First-principles data

formula	space group	system	observed	functional	remark	result
La2PdNiSn2	P-6m2	-	-	PBEsol+DMFT	-	coefficient of the T-linear term in the electronic heat capacity 11.760 mJ/(mol K²)
tetragonal Zr4CrZn3	P4/mmm, #123	(110) face, 6.9 Å film	-	PBEsol+DMFT	-	coefficient of the T-linear term in the electronic heat capacity 39.104 mJ/(mol K²)
tetragonal RbIrCdIn2	P4/mmm, #123	-	-	r2SCAN	-	ΔE_hull 0.0 meV/atom; atomisation energy per atom 3.02 eV atom⁻¹; density of states at the Fermi level 0.19 per eV per atom; band value of the electronic specific heat coefficient 2.30 mJ/(mol K²); density 7.16 g/cc; heat of formation with spin-orbit effects included -0.278 eV atom⁻¹
monoclinic Rb3Th2PuSe6	C2/m, #12	-	-	r²SCAN+rVV10	-	ΔE_hull 30 meV/atom; atomisation energy per atom 4.73 eV atom⁻¹; density of states at the Fermi level 0.30 per eV per atom; band value of the electronic specific heat coefficient 8.4 mJ/(mol K²); density 6.26 g/cc; heat of formation with spin-orbit effects included -1.791 eV atom⁻¹
perovskite KCuF3	I4/mcm, #140	-	-	r2SCAN	-	vibrational entropy S_vib at T = 50 K 12.0 J/(mol K); vibrational entropy S_vib at T = 100 K 44.0 J/(mol K); vibrational entropy S_vib at T = 200 K 102.0 J/(mol K); vibrational entropy S_vib at T = 298 K 144.0 J/(mol K); vibrational entropy S_vib at T = 600 K 226.0 J/(mol K); vibrational entropy S_vib at T = 1000 K 288.5 J/(mol K)
tetragonal ScPd6Sn	P4/mmm, #123	-	-	r2SCAN	-	ΔE_hull 1 meV/atom; atomisation energy per atom 4.67 eV atom⁻¹; density of states at the Fermi level 0.30 per eV per atom; band value of the electronic specific heat coefficient 5.60 mJ/(mol K²); density 10.51 g/cc; heat of formation with spin-orbit effects included -0.679 eV atom⁻¹
tetragonal LaCoGa5	P4/mmm, #123	-	-	PBEsol+DMFT	-	coefficient of the T-linear term in the electronic heat capacity 5.929 mJ/(mol K²)
cubic Co2NbIn	Fm-3m, #225	-	-	r2SCAN	-	ΔE_hull 0.0 meV/atom; atomisation energy per atom 4.70 eV atom⁻¹; density of states at the Fermi level 0.21 per eV per atom; band value of the electronic specific heat coefficient 1.96 mJ/(mol K²); density 9.34 g/cc
trigonal Rb3NiNp2O9	P-3m1, #164	-	-	r²SCAN+U	-	ΔE_hull 103 meV/atom; density of states at the Fermi level 0.74 per eV per atom; band value of the electronic specific heat coefficient 26.4 mJ/(mol K²); density 7.07 g/cc; heat of formation with spin-orbit effects included -2.501 eV atom⁻¹
hexagonal Pd2Si	-	-	-	r2SCAN	-	molar heat capacity at constant volume at 50 K 21.9 J/(mol K); molar heat capacity at constant volume at 100 K 44.7 J/(mol K); molar heat capacity at constant volume at 200 K 63.3 J/(mol K); molar heat capacity at constant volume at 298 K 69.0 J/(mol K); molar heat capacity at constant volume at 600 K 73.2 J/(mol K); molar heat capacity at constant volume at 1000 K 74.4 J/(mol K)
hexagonal Au2Ge3	P63/mmc, #194	-	-	r2SCAN	-	ΔE_hull 162 meV/atom; atomisation energy per atom 3.53 eV atom⁻¹; density of states at the Fermi level 0.36 per eV per atom; band value of the electronic specific heat coefficient 4.20 mJ/(mol K²); density 10.15 g/cc; heat of formation with spin-orbit effects included 0.141 eV atom⁻¹
tetragonal NbAgAu2	P4/mmm, #123	-	-	r2SCAN	-	ΔE_hull 19 meV/atom; atomisation energy per atom 4.15 eV atom⁻¹; density of states at the Fermi level 0.59 per eV per atom; band value of the electronic specific heat coefficient 5.56 mJ/(mol K²); density 14.21 g/cc; heat of formation with spin-orbit effects included -0.133 eV atom⁻¹
tetragonal Hf5Bi4	I4/m, #87	-	-	r²SCAN+rVV10	-	ΔE_hull 37 meV/atom; atomisation energy per atom 5.08 eV atom⁻¹; density of states at the Fermi level 0.76 per eV per atom; band value of the electronic specific heat coefficient 16.20 mJ/(mol K²); density 12.38 g/cc; heat of formation with spin-orbit effects included -0.214 eV atom⁻¹
monoclinic TlFeS2	C2/m, #12	-	-	PBEsol+DMFT	not the ground state	coefficient of the T-linear term in the electronic heat capacity 7.396 mJ/(mol K²)
ZnFeF4	Cmmm	-	-	r²SCAN+U	-	vibrational entropy S_vib at T = 50 K 9.6 J/(mol K); vibrational entropy S_vib at T = 100 K 39.0 J/(mol K); vibrational entropy S_vib at T = 200 K 100.8 J/(mol K); vibrational entropy S_vib at T = 298 K 148.8 J/(mol K); vibrational entropy S_vib at T = 600 K 245.4 J/(mol K); vibrational entropy S_vib at T = 1000 K 320.4 J/(mol K)
rhombohedral Y3Ni2Rh7	R-3m, #166	-	-	r2SCAN	-	ΔE_hull 1 meV/atom; atomisation energy per atom 5.56 eV atom⁻¹; density of states at the Fermi level 0.75 per eV per atom; band value of the electronic specific heat coefficient 21.2 mJ/(mol K²); density 9.28 g/cc
orthorhombic Hf3Zr2Rh3	Immm, #71	-	-	r2SCAN	-	ΔE_hull 45 meV/atom; atomisation energy per atom 6.51 eV atom⁻¹; density of states at the Fermi level 0.57 per eV per atom; band value of the electronic specific heat coefficient 10.72 mJ/(mol K²); density 11.6 g/cc; heat of formation with spin-orbit effects included -0.672 eV atom⁻¹
trigonal PtIrNi	P3m1, #156	-	-	PBEsol+DMFT	-	coefficient of the T-linear term in the electronic heat capacity 15.519 mJ/(mol K²)
monoclinic KCoNpS3	P21/m, #11	-	-	r2SCAN	-	ΔE_hull 32 meV/atom; atomisation energy per atom 4.59 eV atom⁻¹; density of states at the Fermi level 0.19 per eV per atom; band value of the electronic specific heat coefficient 2.70 mJ/(mol K²); density 4.73 g/cc; heat of formation with spin-orbit effects included -1.450 eV atom⁻¹
monoclinic IrCuS3	C2/m, #12	-	-	PBEsol+DMFT	-	coefficient of the T-linear term in the electronic heat capacity 3.230 mJ/(mol K²)
trigonal Co2AgCuAl6	P3m1, #156	at 12 GPa	-	PBEsol+DMFT	-	coefficient of the T-linear term in the electronic heat capacity 9.28 mJ/(mol K²)
rock-salt VC	Fm-3m, #225	spin-orbit: if heavy	Sommerfeld coefficient 3.14 mJ/(mol K²) (nearly stoichiometric, composition closest to 1:1)	r²SCAN with the coupling to phonons	-	Sommerfeld coefficient γ (r2SCAN, SOC-corrected where applicable) 5.02 mJ/(mol K²)
rhombohedral Mg2FeSbO6	R3, #146	-	-	r²SCAN+U	-	vibrational entropy S_vib at T = 50 K 4 J/(mol K); vibrational entropy S_vib at T = 100 K 25 J/(mol K); vibrational entropy S_vib at T = 200 K 90 J/(mol K); vibrational entropy S_vib at T = 298 K 155 J/(mol K); vibrational entropy S_vib at T = 600 K 302 J/(mol K); vibrational entropy S_vib at T = 1000 K 423 J/(mol K)
trigonal Ti2W	P-3m1, #164	-	-	PBEsol+DMFT	-	coefficient of the T-linear term in the electronic heat capacity 11.850 mJ/(mol K²)